r2SCAN+rVV10 with HSE06 band edges predicts that the orthorhombic SiS2(010)/cubic Ge(110) interface, coincidence cell 4 has a valence offset (film less substrate) of -2.40 eV and a conduction offset (film less substrate) of 0.801 eV.
r2SCAN+rVV10 with HSE06 band edges gives the tetragonal BiOBr(001)/tetragonal BaSrTi2O6(110) [perovskite (100)] interface a valence offset (film less substrate) of -1.31 eV.
r2SCAN+rVV10 with HSE06 band edges predicts that the cubic MgSe(100)/tetragonal AlGaAs2(100) [zincblende (110)] interface has a valence offset (film less substrate) of -1.59 eV and a conduction offset (film less substrate) of -0.80 eV.
hybrid DFT (HSE06) predicts that the tetragonal AgGaSe2(101)/tetragonal AgInS2(101) interface (remark: not checked against measurements) has a valence offset (film less substrate) of 0.34 eV and a conduction offset (film less substrate) of 0.28 eV.